Computed values

Task: estimate the r2SCAN+rVV10 result for KSrAs in Pnma.
Answer: C11 29.8 GPa, C12 15.2 GPa, C13 19.4 GPa, C22 48.8 GPa, C23 26.4 GPa and C33 48.0 GPa

Q: What does DFT-r2SCAN give for PtSn4 in Ccce?
A: The average vibrational frequency of the platinum atoms is 96 cm⁻¹ and the average vibrational frequency of the tin atoms is 104 cm⁻¹.

Q: What does DFT-PBEsol give for Sn on the Ga site in Sr2RuGa6 in P-3 (sublattice concentration 1/18)?
A: The density of electronic states g(E) within roughly 0.4 eV on either side of the Fermi level is 0.441 states/eV per atom.

Q: What does r2SCAN+U give for FeV6Sb3O24 in R3?
A: The net spin moment is 0.15 μB/atom.

Q: What does DFT-r2SCAN give for FrSbF6 in R-3?
A: The mn* parallel to the (001) plane is 0.74 mₑ and the electron effective mass along c is 0.84 mₑ.

Task: estimate the DFT-r2SCAN result for Sc2MgPd4Ga in R-3m.
Answer: lightness in the CIE L*a*b* color space 69, a* coordinate in CIELAB color space 4, CIELAB b* 7 and chroma C* 8

Task: estimate the DFT-r2SCAN result for MnSe (10-10) in P63mc (outermost layer MnSe, subsurface MnSe, from the bulk band edges).
Answer: surface ionization potential 6.21 eV

Q: What does r2SCAN with HSE06 band edges give for Cr on the Sn site in chalcopyrite BeSnAs2 in I-42d (growth conditions giving the lowest defect formation energy)?
A: The defect formation energy at the valence band maximum (q = 0) is 1.35 eV, the defect formation energy at the valence band maximum (q = -1) is 1.88 eV and the defect formation energy at the valence band maximum (q = -2) is 3.13 eV.

Task: estimate the GW (G0W0 from r2SCAN) result for MgHg2Cd2Se5 in I-4m2.
Answer: calculated energy gap 1.07 eV

Q: What does rVV10 give for BaBi2Te4 in R-3m?
A: The lowest zone-center optical phonon frequency (negative if imaginary) is 25.61 cm⁻¹.

Q: What does DFT-r2SCAN give for Ca2P2Se6 in P21/c?
A: The C44 is 22.8 GPa, the C55 is 19.0 GPa, the C66 is 20.0 GPa, the C15 is -0.7 GPa, the C25 is -0.7 GPa and the C35 is 1.6 GPa.

Q: What does r2SCAN with HSE06 band edges give for Si on the B site in BaZr(BO3)2 in R-3?
A: The transition level ε(+/0) measured from the VBM is 3.60 eV, the transition level ε(+/0) measured down from the CBM is 2.46 eV, the transition level ε(0/-) measured from the VBM is 4.04 eV and the transition level ε(0/-) measured down from the CBM is 2.01 eV.

Task: estimate the DFT-PBEsol result for TiNb2Ir9 in P-3m1.
Answer: K0 343 GPa

Task: estimate the DFT-r2SCAN result for LaZn2InAl in I-4m2.
Answer: maximum ρλ over the transport axes 29.9 ×10⁻¹⁶ Ω m²

Q: What does DFT-r2SCAN give for La8Ru3Ir in Cm?
A: The N(EF) is 0.71 per eV per atom.

Q: What does DD-RSH-CAM give for Si on the P site in NaP in P212121 (4a site at (0.15, 0.18, 0.12))?
A: The transition level ε(+/0) measured from the VBM is 0.40 eV, the transition level ε(+/0) measured down from the CBM is 1.40 eV, the transition level ε(0/-) measured from the VBM is 0.80 eV and the transition level ε(0/-) measured down from the CBM is 0.99 eV.